| Formula | Space group | System | Functional | Remark | Result | lab value |
|---|---|---|---|---|---|---|
| monoclinic SOCl2 (thionyl chloride) | P21/c, No. 14 | at 2 GPa | HSE06+BSE | - | exciton binding energy (lowest direct state) 1.835 eV; EX (lowest bright state) 3.163 eV; refractive index at λ = 589 nm from the Bethe–Salpeter equation 2.015 | - |
| cubic Ge6SiO8 | F-43m, No. 216 | - | HSE06+BSE | - | exciton binding energy (lowest direct state) 0.569 eV; reflectance (589 nm) 14.73 %; real refractive index (589 nm) 2.245 | - |
| γ-tellurium dioxide | P212121, No. 19 | +2% uniaxial strain along [001], other dimensions held | HSE06+BSE | doubtful: a control may not isolate what it is meant to, or may not be quite as described | exciton binding energy (lowest direct state) 0.529 eV; EX (lowest bright state) 4.056 eV; absorption edge at α = 10 μm⁻¹ 3.878 eV | - |
| NaYSSe | R3m | - | HSE06+BSE | - | exciton binding energy (lowest direct state) 0.546 eV; EX (lowest bright state) 3.265 eV; absorption edge at α = 10 μm⁻¹ 3.091 eV; reflectance (589 nm) 20.36 %; real refractive index (589 nm) 2.644 | - |
| Ba2Nb2O7 | C2/m | -3% uniaxial strain along [010] | G0W0+BSE | - | exciton binding energy (lowest direct state) 1.674 eV; EX (lowest bright state) 4.304 eV; refractive index at λ = 589 nm from the Bethe–Salpeter equation 1.907 | - |
| rhombohedral Mg2ZrTiO6 | R3, No. 146 | - | HSE06+BSE | - | exciton binding energy (lowest direct state) 1.025 eV; EX (lowest bright state) 4.370 eV; refractive index at λ = 589 nm from the Bethe–Salpeter equation 2.167 | - |
| BeAg2F4 | I-42m | - | HSE06+BSE | - | exciton binding energy (lowest direct state) 0.876 eV | - |
| tetragonal SeO2 (selenium dioxide) | P42/mbc, No. 135 | - | HSE06+BSE | - | exciton binding energy (lowest direct state) 1.128 eV; EX (lowest bright state) 4.368 eV; refractive index at λ = 589 nm from the Bethe–Salpeter equation 2.134 | refractive index 1.76 (at 589 nm) |
| orthorhombic CH3Cl | Cmc21, No. 36 | - | HSE06+BSE | - | exciton binding energy (lowest direct state) 2.702 eV; EX (lowest bright state) 6.003 eV; refractive index at λ = 589 nm from the Bethe–Salpeter equation 1.637 | - |